DFT results

Crystal	Symmetry	System	lab value	Method	Remark	Result
TiMn4Ga	C2/m	-	-	r2SCAN meta-GGA	-	stiffness matrix element C46 1.3 GPa
D019 MoRh₃	P6₃/mmc	-	-	r2SCAN meta-GGA	-	superconducting energy gap 0.16 meV; relative spread of SC gap values 36 %; London penetration depth λ_L 48 nm; coherence length 340 nm; electronic specific heat coefficient γ including electron-phonon enhancement 12 mJ/(K² mol of formula units); density of states at the Fermi level for both spins 0.85 per eV per atom
HfNb2Mo	P4/mmm	Pb substituting for Nb, 1 in 16	-	HSE12s	-	near-Fermi-level density of states (DOS, window half-width ≈ 0.4 eV) 0.901 states/eV per atom
ScInGa2N4	C2/m	-	-	HSE06+BSE	-	n_BSE(589 nm) 3.012
ZnSc4As4S	R3m	-	-	PET-OMat-S (machine-learned potential)	-	softest optical mode frequency at q = 0 (negative if unstable) 13.09 cm-1
triclinic RbNp₃O₉	P1	-	-	r2SCAN+U	-	formation enthalpy -2.9 eV/atom
FeCo4	C2/m	-	-	r2SCAN meta-GGA	-	modulus of rigidity 109 GPa; modulus of elasticity 276 GPa; transverse contraction ratio 0.27; density 8.70 g/cm³; bulk modulus B 203 GPa; A_U 0.98
TeSe2	C2	at 600 K	-	r2SCAN+rVV10	-	median free path ℓ of the phonons that carry heat 8.2 nm; v_median of heat-carrying phonons 1.8 km/s; median phonon lifetime (heat-carrying modes) 4.4 ps
orthorhombic NaLaGa₄S₈	Fddd	point defect V(S), 32h site at (0.0, 0.0, 0.58)	-	HSE06 hybrid DFT	further charges may be stable	E(+2/0) - E_VBM 1.79 eV; E_CBM - E(+2/0) 1.43 eV; E(0/−2) - E_VBM 3.02 eV; E_CBM - E(0/−2) 0.20 eV
orthorhombic Sr₂NiB₁₀	Pbam	-	-	r2SCAN meta-GGA	-	volume 10 Å³/atom
Mg2Ir2Ge	P4/mbm	-	-	r2SCAN meta-GGA	-	Ir 5d PDOS per atom integrated over occupied states 8.4; occupied Ir 5d band center relative to the Fermi level -3.46 eV; Ge 4s PDOS per atom integrated over occupied states 1.5; occupied Ge 4s band center relative to the Fermi level -10.43 eV; Ge 4p PDOS per atom integrated over occupied states 3.1; occupied Ge 4p band center relative to the Fermi level -4.96 eV
tetragonal Ba₂SrInC	P4/mmm	-	-	MACE-MPA-0 (machine-learned potential)	-	softest optical mode frequency at q = 0 (negative if unstable) 23.64 cm-1
orthorhombic LiSrBi	Pnma	-	-	r2SCAN+rVV10	-	stiffness matrix element C44 34.0 GPa; stiffness matrix element C55 26.3 GPa; stiffness matrix element C66 30.2 GPa
monoclinic ordered Sn₀.₅Ge₀.₅Se₂	C2	uniaxially strained by -3% along [100], zero transverse strain	-	HSE06 hybrid DFT	without LO-TO splitting	highest Γ-point phonon frequency 293 cm-1
tetragonal MgHg₂Cd₂Se₅	I-4m2	-	-	r2SCAN+rVV10 shifted to the HSE06 gap	-	index of refraction at 589 nm for light polarized perpendicular to the c-axis 2.68; index of refraction along c at a wavelength of 589 nm 2.83
Zr2Pd9Al	P4/mmm	Hf substituting for Zr, 1 in 4	-	r2SCAN+SOC	-	near-Fermi-level density of states (DOS, window half-width ≈ 0.4 eV) 0.309 states/eV per atom
tetragonal Pd₆AuAl	P4/mmm	-	-	r2SCAN meta-GGA	-	Pd 4d partial density of states at the Fermi level per eV per Pd atom 0.97; Au 5d partial density of states at the Fermi level per eV per Au atom 0.20; Al 3p partial density of states at the Fermi level per eV per Al atom 0.18
monoclinic bismuth metaphosphate (BiP₃O₉)	P2₁/c	-	-	r2SCAN meta-GGA	-	rate of change of the band gap with pressure 44.4 meV/GPa; calculated derivative of the band gap with respect to ln V -2.69 eV; calculated V(∂E_g^dir/∂V) -3.16 eV; bulk modulus B 60.5 GPa
orthorhombic Co₄NiPt	Pmmm	-	-	r2SCAN meta-GGA	-	Co 3d partial density of states at the Fermi level per eV per Co atom 0.95; Ni 3d partial density of states at the Fermi level per eV per Ni atom 0.87; Pt 5d partial density of states at the Fermi level per eV per Pt atom 0.39
monoclinic Ba₄SrAg	P2₁/m	-	-	r2SCAN meta-GGA	-	total magnetic moment per atom 0.1 μB per atom
monoclinic MnPtS₄(100) surface	C2/m	outermost layer 2 S, subsurface MnPt, from the bulk band edges	-	r2SCAN+rVV10	-	conduction band minimum below the vacuum level 5.3 eV
orthorhombic IrCu₃	Pmmm	-	-	AM05	-	softest optical mode frequency at q = 0 (negative if unstable) 99.73 cm-1
monoclinic PtAu₂Sn₈	C2/m	-	-	r2SCAN meta-GGA	-	N(E_F) 0.40 per eV per atom
cubic Zr₄Fe₂N	Fd-3m	dilute-limit P incorporation	-	r2SCAN meta-GGA	it replaces Fe; with a chemical potential of -0.3 eV for the replaced atom	solution energy relative to the elemental solute -3.01 eV
YPdCuSn2	I-4m2	-	-	r2SCAN meta-GGA	-	N(E_F) 0.35 per eV per atom
rhombohedral Mg₂UMoO₆	R3	-	-	r2SCAN+U	-	total magnetic moment per atom 0.4 μB per atom
trigonal CoPdSb₂(10-11) surface	P-3m1	outermost layer a half-occupied layer of Co, subsurface Sb	-	r2SCAN meta-GGA	-	atom-projected moment m of the Co atoms closest to the surface 1.83 μB
monoclinic Al₃Se₂S	C2/m	Immm-type ordering	-	r2SCAN meta-GGA	-	lattice constant a 6.542 angstrom; cell parameter along the b axis 11.32 angstrom; c-axis lattice parameter 3.794 angstrom; density 3.916 g/cm³; average nearest-neighbor distance 2.625 angstrom
tetragonal Ba₂CoPdN	P4/mmm	-	-	r2SCAN meta-GGA	-	average atomic basin volume of barium from Bader analysis 25.7 Å³; average atomic basin volume of cobalt from Bader analysis 18.7 Å³; average atomic basin volume of palladium from Bader analysis 32.1 Å³; average atomic basin volume of nitrogen from Bader analysis 14.4 Å³
trigonal dichromium nitride (Cr₂N)	P-31m	-	band gap 0 eV (metallic, no gap)	BLYP	-	calculated energy band gap 0.0 eV
C3H3IO2	Cmce	-	-	r2SCAN+rVV10	-	formation energy relative to the convex hull 246 meV per atom; cohesive energy 4.55 eV/atom; density 2.80 g/cm³; formation energy with SOC -0.400 eV/atom
hexagonal La₃ZnAl₃Ge₂	P-62m	-	-	r2SCAN meta-GGA	-	La 5d partial density of states at the Fermi level per eV per La atom 0.48; La 4f partial density of states at the Fermi level per eV per La atom 0.050; Zn 3d partial density of states at the Fermi level per eV per Zn atom 0.019; Al 3p partial density of states at the Fermi level per eV per Al atom 0.18; Ge 4s partial density of states at the Fermi level per eV per Ge atom 0.005; Ge 4p partial density of states at the Fermi level per eV per Ge atom 0.22